Simulation summary

Within DFT-PBEsol, GaSr2O4 in I4/mmm (remark: doubtful) is found to have an electrical resistivity at 300 K of 202 μΩ cm.
Within DFT-r2SCAN, Au3Ta in P4/mmm is found to have an electrical resistivity at 300 K of 12 μΩ cm.
Within DFT-r2SCAN, AuNiHf in I4mm is found to have an electrical resistivity at 300 K of 14 μΩ cm.
Within DFT-r2SCAN, Ti3MgN in Pm-3m is found to have an electrical resistivity at 300 K of 38 μΩ cm.
Cu4KS3 in P4/mmm was studied in DFT-PBEsol, where its electrical resistivity at 300 K equals 64 μΩ cm. Measurements on it find a resistivity of 244 μΩ cm (polycrystal, 298 K, conductivity, pressed pellet).
InTaS2 in P-6m2 (ε_[0001] = +2.4%, uniaxial) was studied in DFT-PBEsol (remark: doubtful: two programs disagree under PBEsol), where its electrical resistivity at 300 K equals 36 μΩ cm.
Within DFT-r2SCAN, NiBiSe in P213 is found to have an electrical resistivity at 300 K of 40 μΩ cm.
Within DFT-PBEsol, TaVN in P-3m1 is found to have an electrical resistivity at 300 K of 21 μΩ cm.
CuNi3Sr2Si2 in P3m1 was studied in DFT-r2SCAN, where its electrical resistivity at 300 K equals 11 μΩ cm.
Nb2TaMo in C2/m was studied in DFT-r2SCAN, where its electrical resistivity at 300 K equals 13 μΩ cm.
Within DFT-r2SCAN, Cu5Ta in P-62m is found to have an electrical resistivity at 300 K of 13 μΩ cm.
Ni3In2Sn in P6/mmm was studied in PBEsol + spin-orbit coupling, where its electrical resistivity at 300 K equals 10 μΩ cm.
Within DFT-r2SCAN, Al2Pd2La in P4/nmm is found to have an electrical resistivity at 300 K of 54 μΩ cm.
TiVN in P4/nmm was studied in DFT-PBEsol, where its electrical resistivity at 300 K equals 15 μΩ cm.
SnRh3 in Pm-3m (constrained to the Ni3Sn lattice) was studied in DFT-PBEsol, where its electrical resistivity at 300 K equals 10 μΩ cm.
Within DFT-r2SCAN, Al2Ag3Cu3 in P-62m is found to have an electrical resistivity at 300 K of 8 μΩ cm.